First-principles data

HSE06+BSE predicts that CClF3 (space group Cmc21) (pressure: 3 GPa) has a binding energy E_bind of the lowest momentum-direct exciton of 3.744 eV, a lowest bright exciton energy of 7.183 eV and a BSE refractive index at 589 nm of 1.578.